compound; symmetry; case; method; remark; result
Ba6Pd2HBr3; No. 12; -; r2SCAN+rVV10; -; "number of electrons in occupied 4p states per Br atom 5.8; occupied Br 4p band center relative to the Fermi level -5.67 eV"
chalcopyrite CuBSe2; I-42d; -; DFT-r2SCAN; -; theoretical energy band gap 1.72 eV
NiIrAsO6; No. 163; 193Ir Mössbauer effect; DFT-r2SCAN; -; Ir Mössbauer shift δ (w.r.t. Ir metal) -0.12 mm/s
PdAs2; Pa-3; -; r2SCAN + spin-orbit coupling; The undoped crystal's own electrons and holes change the coefficient by 10 μV/K or more up to 10²¹ per cm³ at 300 K, up to 10²¹ at 600 K and up to 10²¹ at 900 K, and the second set's often at heavier doping and lower temperature too. Those values hang on the overlap, and on giving electrons and holes the same relaxation time. r2SCAN can close a real gap. HSE06 gives these bands no gap; "S (undoped, 300 K) 12 μV K⁻¹; S (undoped, 600 K) 21 μV K⁻¹; S (undoped, 900 K) 25 μV K⁻¹"
Ba4Ga2O7; P21/c; interstitial Ga; r2SCAN with HSE06 band edges; -; transition level ε(2−/3−) measured from the VBM 4.74 eV
Na5Co3F12; No. 2; -; r2SCAN+U; -; net magnetic moment μ 0.20 μB/atom
indium monotelluride (InTe); No. 166; Te-site Br (BrTe), in the growth that favours it most; r2SCAN+rVV10 with HSE06 band edges; -; "formation energy in the +1 charge state with the Fermi level at the valence band maximum 0.37 eV; formation energy in the -1 charge state with the Fermi level at the valence band maximum 1.90 eV; formation energy in the -2 charge state with the Fermi level at the valence band maximum 3.10 eV; formation energy in the -3 charge state with the Fermi level at the valence band maximum 4.24 eV"
matlockite-type samarium oxychloride; -; -; DFT-r2SCAN; -; "in-plane electron effective mass m*_ab 0.46 mₑ; electron effective mass along c 0.70 mₑ"